Within r²SCAN+rVV10, PuCI (space group C2/m) is found to have a cohesive energy (E<sub>coh</sub>) of 5.17 eV/atom, a total density of states (TDOS) at E<sub>F</sub> of 0.19 per eV per atom, a bare Sommerfeld coefficient of 1.38 mJ/(mol K²), a crystal density of 8.66 g/cm³ and a ΔE<sub>f</sub> with SOC of -0.878 eV/atom. Within r2SCAN meta-GGA, SnGa<sub>3</sub>Sr<sub>4</sub> (space group Pmm2) is found to have a convex hull distance ΔE<sub>hull</sub> of 60 meV per atom, a cohesive energy (E<sub>coh</sub>) of 2.94 eV/atom, a total density of states (TDOS) at E<sub>F</sub> of 0.59 per eV per atom, a bare Sommerfeld coefficient of 11.04 mJ/(mol K²), a crystal density of 4.38 g/cm³ and a ΔE<sub>f</sub> with SOC of -0.574 eV/atom. Within r2SCAN meta-GGA, Pd<sub>2</sub>SrGe (space group R-3m) is found to have a convex hull distance ΔE<sub>hull</sub> of 45 meV per atom, a cohesive energy (E<sub>coh</sub>) of 4.16 eV/atom, a total density of states (TDOS) at E<sub>F</sub> of 0.50 per eV per atom, a bare Sommerfeld coefficient of 4.68 mJ/(mol K²) and a crystal density of 7.09 g/cm³. Within r²SCAN+rVV10, a-Si<sub>0.54</sub>Zr<sub>0.25</sub>Al<sub>0.21</sub>O<sub>0.74</sub>N<sub>0.77</sub> (remark: a learned potential made the glass) is found to have a vibrational entropy S<sub>vib</sub> at 300 K of 1.65 k_B per atom and a zero-point energy (ZPE) of 95.2 meV per atom. Within r²SCAN+rVV10, amorphous 70La<sub>2</sub>O<sub>3</sub>–30Ta<sub>2</sub>O<sub>5</sub> (mol%) (remark: a learned potential made the glass) is found to have a vibrational entropy S<sub>vib</sub> at 300 K of 2.90 k_B per atom and a zero-point energy (ZPE) of 57.4 meV per atom. Within r2SCAN meta-GGA, Fe<sub>4</sub>ZrAs<sub>2</sub> (space group P4<sub>2</sub>/mnm) is found to have a convex hull distance ΔE<sub>hull</sub> of 71 meV per atom, a cohesive energy (E<sub>coh</sub>) of 4.65 eV/atom, a total density of states (TDOS) at E<sub>F</sub> of 0.57 per eV per atom, a bare Sommerfeld coefficient of 9.45 mJ/(mol K²) and a crystal density of 7.81 g/cm³. Within r2SCAN meta-GGA, Hf6C2N3 (space group P-31m) is found to have a convex hull distance ΔE<sub>hull</sub> of 114 meV per atom, a cohesive energy (E<sub>coh</sub>) of 7.56 eV/atom, a total density of states (TDOS) at E<sub>F</sub> of 0.25 per eV per atom, a bare Sommerfeld coefficient of 6.5 mJ/(mol K²), a crystal density of 13.21 g/cm³ and a ΔE<sub>f</sub> with SOC of -1.397 eV/atom. Within r²SCAN+rVV10, SnGaCsTe<sub>3</sub> (space group Cmcm) is found to have a convex hull distance ΔE<sub>hull</sub> of 30 meV per atom, a cohesive energy (E<sub>coh</sub>) of 3.13 eV/atom, a total density of states (TDOS) at E<sub>F</sub> of 0.06 per eV per atom, a bare Sommerfeld coefficient of 0.78 mJ/(mol K²), a crystal density of 5.31 g/cm³ and a ΔE<sub>f</sub> with SOC of -0.653 eV/atom. Pt<sub>3</sub>KO<sub>6</sub> (space group Cmmm) was studied in r2SCAN meta-GGA, where its convex hull distance ΔE<sub>hull</sub> equals 43 meV per atom, its cohesive energy (E<sub>coh</sub>) equals 4.29 eV/atom, its total density of states (TDOS) at E<sub>F</sub> equals 0.15 per eV per atom, its bare Sommerfeld coefficient equals 3.5 mJ/(mol K²), its crystal density equals 9.84 g/cm³ and its ΔE<sub>f</sub> with SOC equals -0.818 eV/atom. Within PBEsol+DMFT, NbSi (space group Pnma) is found to have a Sommerfeld coefficient of 2.996 mJ/(mol K²). Mg5P2Te2 (space group P-3m1) was studied in PET-MAD, harmonic, at constant volume, on a structure that the potential relaxed and DFT didn't, where its constant-volume heat capacity C<sub>V</sub> at 298 K (MLIP, harmonic approximation) equals 206.1 J/(mol K). Ga<sub>3</sub>ZnHf<sub>3</sub> (space group C2/m) was studied in r2SCAN meta-GGA, where its convex hull distance ΔE<sub>hull</sub> equals 16 meV per atom, its cohesive energy (E<sub>coh</sub>) equals 4.68 eV/atom, its total density of states (TDOS) at E<sub>F</sub> equals 0.40 per eV per atom, its bare Sommerfeld coefficient equals 6.58 mJ/(mol K²), its crystal density equals 10.87 g/cm³ and its ΔE<sub>f</sub> with SOC equals -0.525 eV/atom.